Formula  Symmetry  Case  Theory  Result
NaSbP2S6  P21  electrons  HSE06 + SOC  Seebeck coefficient S at T = 900 K and doping concentration 1e+18 cm⁻³ -719 μV/K; Seebeck coefficient S at T = 900 K and doping concentration 1e+19 cm⁻³ -520 μV/K; Seebeck coefficient S at T = 900 K and doping concentration 1e+20 cm⁻³ -322 μV/K; Seebeck coefficient S at T = 900 K and doping concentration 1e+21 cm⁻³ -128 μV/K
Pt(111)/A-type sesquioxide-type La2O3(0001) interface  -  -  r2SCAN+rVV10 with HSE06 band edges  Schottky barrier to the conduction band 3.32 eV
YPdPtSi2 (112)  P4/nmm, tetragonal  outermost layer PtSi, subsurface Y2Pd2Si2  r2SCAN  displacement of surface silicon atoms away from the middle of the slab -0.18 Å; displacement of surface platinum atoms away from the middle of the slab -0.29 Å
SbSeCl  C2/m, monoclinic  2D sheet, 1 layer  rVV10  cleavage energy E_cl 0.33 J/m2